Computed values

Within DFT-r2SCAN, orthorhombic Y3TaN4 [Cmmm, no. 65] is found to have a volume of the conventional unit cell of 211.7 Å³ and a number of formula units Z of 2.
BaTaO3 [Pm-3m] was studied in DFT-PBEsol, where its unit cell volume equals 67.97 Å³ and its number of formula units Z equals 1.
hexagonal CO2 [P6222, no. 180] was studied in PET-MAD-S 1.6 (machine-learned potential), where its volume of the unit cell (9 atoms) equals 72.26 Å³.
orthorhombic PdCoGeSi [Pmn21, no. 31] was studied in PET-OMat-S (machine-learned potential), where its unit cell volume (Z = 2) equals 113.1 Å³ and its volume per atom equals 14.14 Å³.
Within DFT-r2SCAN, monoclinic AsTe2 [C2/m, no. 12] is found to have a cell volume V of 357.0 Å³ and a number of formula units Z of 4.
monoclinic Ti3NbAl4 [C2, no. 5] was studied in DFT-PBEsol, where its unit cell volume equals 257.4 Å³ and its number of atoms in the cell equals 16.
Within DFT-r2SCAN, tetragonal HgInAt4 [I-4, no. 82] is found to have a cell volume V (12 atoms) of 573.6 Å³.
Within DFT-r2SCAN, orthorhombic Na2ZnS2 [Ibam, no. 72] is found to have a volume of the conventional unit cell of 417.2 Å³ and a number of atoms in the cell of 20.
rhombohedral LaLuSbTe [R3m, no. 160] was studied in optB86b-vdW, where its volume of the conventional unit cell (hexagonal axes, 12 atoms) equals 366.2 Å³ and its volume per atom equals 30.51 Å³.
monoclinic CsKLaBiS4 [P2/m, no. 10] was studied in DFT-HSE06, where its unit cell volume (8 atoms) equals 242.3 Å³.
zinc-blende BeSe [F-43m] was studied in AFQMC, where its volume of the conventional unit cell (Z = 4) equals 135.3 Å³ and its volume per atom equals 16.91 Å³.
tetragonal Li4OBr2 [I4/mmm, no. 139] was studied in DFT-r2SCAN, where its unit-cell volume (Z = 2) equals 210.3 Å³.
Within r²SCAN+U, cubic WMoO6 [Fm-3m, no. 225] is found to have a conventional cell volume of 436.5 Å³, a number of atoms in the cell of 32 and a volume per atom of 13.64 Å³.
tetragonal SrMg2Si2 [I4/mmm, no. 139] was studied in DFT-r2SCAN, where its cell volume V equals 225.5 Å³, its number of atoms in the cell equals 10 and its volume per atom equals 22.55 Å³.
rhombohedral Hf3Zr2N5 [R-3m, no. 166] was studied in MACE-MPA-0 (machine-learned potential), where its cell volume V (hexagonal axes) equals 356.8 Å³ and its number of formula units Z equals 3.
tetragonal In2SbAs [P-4m2, no. 115] was studied in r²SCAN+rVV10, where its cell volume equals 125.3 Å³ and its number of atoms in the cell equals 4.
Within DFT-PBEsol, rhombohedral NaCu3O2 [R-3m, no. 166] (remark: doubtful) is found to have a unit-cell volume (hexagonal axes) of 259.3 Å³ and a number of atoms in the cell of 18.
Within r²SCAN+rVV10, hexagonal LaZrN2 [P63/mmc, no. 194] is found to have a unit-cell volume (Z = 2) of 115.4 Å³ and a volume per atom of 14.43 Å³.
Within PET-OMat-S (machine-learned potential), SnGeSi2O8 [P1] is found to have a cell volume (12 atoms) of 211.5 Å³.
cubic Al8As7N [F-43m, no. 216] was studied in DFT-PBEsol, where its cell volume (64 atoms) equals 1334 Å³.
TaRuP2 [Pmm2] was studied in PET-MAD-S 1.6 (machine-learned potential), where its cell volume V (4 atoms) equals 58.34 Å³.
Within DFT-r2SCAN, rhombohedral Ta2Si3Ge5 [R3m, no. 160] is found to have a volume of the conventional unit cell (hexagonal axes) of 677.6 Å³ and a number of formula units Z of 3.
orthorhombic CaRhP [Pnma, no. 62] was studied in DFT-r2SCAN, where its unit-cell volume (12 atoms) equals 210.5 Å³.
Within DFT-r2SCAN, tetragonal Ta2W2Cu [I4/mmm, no. 139] is found to have a unit cell volume of 159.3 Å³ and a number of atoms in the cell of 10.
tetragonal Hf3Ge2 [P4/mbm, no. 127] was studied in DFT-r2SCAN, where its unit cell volume equals 187.0 Å³ and its number of formula units Z equals 2.
cubic AgAl3 [Pm-3m, no. 221] was studied in DFT-PBEsol, where its conventional cell volume (4 atoms) equals 65.65 Å³ and its volume per atom equals 16.41 Å³.
Within MACE-MPA-0 (machine-learned potential), tetragonal W6PtCu [P4/mmm, no. 123] is found to have a unit cell volume of 122.2 Å³ and a number of atoms in the cell of 8.
Within r²SCAN+U, orthorhombic RbPbCuF6 [Imma, no. 74] is found to have a cell volume V of 596.5 Å³ and a number of formula units Z of 4.
orthorhombic Ru5CoAl6 [Cmmm, no. 65] was studied in DFT-PBEsol, where its unit cell volume equals 309.4 Å³ and its number of atoms in the cell equals 24.
rhombohedral VMoS4F [R3m, no. 160] was studied in r²SCAN+rVV10, where its volume of the unit cell (hexagonal axes) equals 366.7 Å³ and its number of formula units Z equals 3.
Within N12, Zr2MoAg [P4/mmm] is found to have a unit cell volume (Z = 1) of 76.65 Å³.
tetragonal Pb2HfTiO6 [P4mm, no. 99] was studied in PET-OMat-S (machine-learned potential), where its unit cell volume equals 138.2 Å³, its number of formula units Z equals 1 and its volume per atom equals 13.82 Å³.